Simulation summary

When Pb3HgS2Se2 [Cm] is calculated with DFT-PBE, the unit cell volume (Z = 2) is 541.4 Å³.

When Na2SnBr4 [Cmmm] is calculated with DFT-r2SCAN, the conventional cell volume is 435.1 Å³, the number of atoms in the cell is 14 and the volume per atom is 31.08 Å³.

We ran MACE-MPA-0 (machine-learned potential) on Cu2InAlO4 [P-3m1] and found that its unit cell volume (8 atoms) is 98.16 Å³.

We ran DFT (LDA) on tetragonal PdNi5 [P4/mmm] and found that its volume of the conventional unit cell is 64.92 Å³ and its number of formula units Z is 1.

When rhombohedral Al3InBP5 [R3m] is calculated with DFT-PBEsol, the volume of the conventional unit cell (hexagonal axes) is 588.9 Å³ and the number of atoms in the cell is 30.

We ran DFT (LDA) on orthorhombic MnCa2O3 [Immm] and found that its conventional cell volume is 143.9 Å³, its number of formula units Z is 2 and its volume per atom is 11.99 Å³.

We ran DFT-r2SCAN on rhombohedral Re2Ta2C3 [R-3m] and found that its volume of the unit cell (hexagonal axes) is 243.8 Å³ and its number of formula units Z is 3.

When tetragonal tungstia (WO3) [P4/nmm] is calculated with DFT-PBEsol, the unit cell volume (Z = 2) is 111.5 Å³ and the volume per atom is 13.94 Å³.

When tetragonal Cs3H2F [I4/mmm] is calculated with PET-MAD-S 1.6 (machine-learned potential), the conventional cell volume (Z = 2) is 360.3 Å³ and the volume per atom is 30.03 Å³.

We ran r2SCAN+U on orthorhombic dimolybdenum pentoxide (Mo2O5) [Cmmm] and found that its cell volume (Z = 2) is 185.4 Å³ and its volume per atom is 13.24 Å³.

We ran DFT-r2SCAN on monoclinic GaEuLiS3 [C2/m] and found that its cell volume is 659.3 Å³, its number of atoms in the cell is 24 and its volume per atom is 27.47 Å³.

We ran DFT-r2SCAN on trigonal Cu2SmLiP2 [P-3m1] and found that its cell volume is 92.10 Å³, its number of atoms in the cell is 6 and its volume per atom is 15.35 Å³.

When HfPtS4 [P2/m] is calculated with rev-vdW-DF2, the unit-cell volume (6 atoms) is 121.8 Å³.

We ran CHGNet 0.3.0 (machine-learned potential) on cubic titanium(II) hydride and found that its unit-cell volume is 86.23 Å³, its number of atoms in the cell is 12 and its volume per atom is 7.186 Å³.

When hexagonal HfYB4 [P6/mmm] is calculated with DFT-r2SCAN, the unit cell volume (Z = 1) is 65.46 Å³.

When Zn2STe [R3m] is calculated with DFT-r2SCAN, the unit cell volume (hexagonal axes) is 574.4 Å³, the number of formula units Z is 6 and the volume per atom is 23.93 Å³.